Calculated properties

Crystal & Space group & Method & Result \\
\hline
Pb4CdSTe4 & R3m & HSE06 & unit cell volume (hexagonal axes, Z = 3) 943.6 Å³ \\
chalcopyrite AgAlSe2 & I-42d & HSE06 & unit cell volume 397.3 Å³; number of formula units Z 4; volume per atom 24.83 Å³ \\
AgCoO2 & R-3m & WC & unit cell volume (hexagonal axes, 12 atoms) 125.5 Å³ \\
SrBe2N2 & I4/mcm & r2SCAN & unit cell volume (Z = 4) 237.0 Å³ \\
LuPO3 & R-3c & r2SCAN & unit cell volume (hexagonal axes) 387.1 Å³; number of formula units Z 6 \\
La8CoAg2 & C2/m & r2SCAN & unit cell volume (22 atoms) 673.9 Å³ \\
In3GaAs3P & R3m & r2SCAN & unit cell volume (hexagonal axes) 633.7 Å³; number of atoms in the cell 24 \\
RhSnTe & P21/c & r2SCAN & unit cell volume (12 atoms) 271.6 Å³ \\
TiNbGe4 & F222 & PBEsol & unit cell volume 376.4 Å³; number of formula units Z 4 \\
Na3AsO3S & R3c & r2SCAN & unit cell volume (hexagonal axes, Z = 6) 759.4 Å³ \\
Sn2SiGeSe8 & P-1 & PET-OMAD-S (machine-learned potential) & unit cell volume 291.1 Å³; number of formula units Z 1 \\
Sr2PdSn3 & Cm & r2SCAN & unit cell volume 332.2 Å³; number of atoms in the cell 12 \\
TlAgCd2As2Se6 & I-42m & r2SCAN+rVV10 & unit cell volume 1299 Å³; number of formula units Z 4 \\
SnMoS2Se2 & P-6m2 & SCAN+rVV10 & unit cell volume (6 atoms) 129.4 Å³; volume per atom 21.56 Å³ \\
Heusler Ni2ZrSn & - & PBE & unit cell volume (Z = 4) 251.8 Å³ \\
Y4ScS4 & I4/m & r2SCAN+SOC & unit cell volume 397.9 Å³; number of formula units Z 2 \\